{"compound": "zincospiroffite (Zn2Te3O8)", "system": "substitutional Al on the Zn site (Al_Zn), growth conditions most conducive to defect formation", "method": "r2SCAN with HSE06 band edges", "remark": "further charges may be stable", "E_form at the VBM (q = +1) [eV]": -1.99}